We ran rev-vdW-DF2 on PdCuAl2 (#123) and found that its unit cell volume is 55.77 Å³, its number of atoms in the cell is 4 and its volume per atom is 13.94 Å³.